DFT results

Calculations on CaBi2O4 (R-3m) with r2SCAN+rVV10 (remark: elastically unstable) yield an elastic stiffness C11 of 127 GPa, an elastic stiffness C12 of 108 GPa, an elastic stiffness C13 of 19.1 GPa, an elastic stiffness C33 of 46.3 GPa, an elastic stiffness C44 of -3.9 GPa and an elastic stiffness C14 of -1.5 GPa.

Calculations on holes in La3SbO3 (C2/m) with r2SCAN + SOC (remark: The undoped crystal's own electrons and holes change the coefficient by 10 μV/K or more up to 10¹⁸ per cm³ at 900 K, and the second set's often at heavier doping and lower temperature too. Those values hang on the gap, and on giving electrons and holes the same relaxation time. r2SCAN usually makes a gap too narrow. HSE06 gives these bands a gap of 1.26 eV) yield a maximum S²σ/τ at 300 K of 22 ×10¹⁰ W/(m K² s), a maximum S²σ/τ at 600 K of 48 ×10¹⁰ W/(m K² s) and a maximum S²σ/τ at 900 K of 62 ×10¹⁰ W/(m K² s).